rhombohedral Mo3WSe8 in R3m | HSE06+D3 | volume of the unit cell (hexagonal axes): 727.2 Å³ | number of formula units Z: 3
CsCN in R3m | DFT (r2SCAN) | volume of the unit cell (hexagonal axes, Z = 3): 228.5 Å³ | volume per atom: 25.39 Å³
η-AuSn4 in Ccce | RPBE | volume of the unit cell (Z = 4): 543.6 Å³
CaBeZn2S4 in P3m1 | DFT-PBEsol | volume of the unit cell (Z = 1): 161.4 Å³ | volume per atom: 20.17 Å³
trigonal Ga2AlNSb2 in P3m1 | DFT (r2SCAN) | volume of the unit cell (12 atoms): 274.6 Å³
monoclinic Ca3PdZn in P2_1/m | DFT (r2SCAN) | volume of the unit cell (10 atoms): 273.5 Å³
triclinic Pd(AsF6)2 in P-1 | r2SCAN+rVV10 | volume of the unit cell (15 atoms): 183.8 Å³ | volume per atom: 12.25 Å³
orthorhombic strontium zirconium trioxide in Pnma | revPBE+D3 | volume of the unit cell (Z = 4): 277.6 Å³
orthorhombic HfTi2C4 in Immm | SCAN+rVV10 | volume of the unit cell (Z = 2): 131.2 Å³
cubic Fe2MnGa in Fm-3m | LAK | volume of the unit cell: 226.4 Å³ | number of atoms in the cell: 16 | volume per atom: 14.15 Å³
tetragonal Ti6MoWFe4 in I4/mmm | MACE-MPA-0 (machine-learned potential) | volume of the unit cell: 337.3 Å³ | number of formula units Z: 2 | volume per atom: 14.05 Å³
hexagonal RePd9 in P-6m2 | PET-OMat-S (machine-learned potential) | volume of the unit cell (Z = 1): 152.8 Å³
monoclinic TiTaWMo in Pm | DFT (r2SCAN) | volume of the unit cell: 65.53 Å³ | number of atoms in the cell: 4
rhombohedral MgMnTi2O6 in R3 | DFT (r2SCAN) | volume of the unit cell (hexagonal axes): 313.8 Å³ | number of atoms in the cell: 30 | volume per atom: 10.46 Å³
GeAs2-type silicon diphosphide | r2SCAN+D3(BJ) | volume of the unit cell: 486.8 Å³ | number of atoms in the cell: 24
orthorhombic elemental bromine in Cmce | PBEsol+D3(BJ) | volume of the unit cell (8 atoms): 222.4 Å³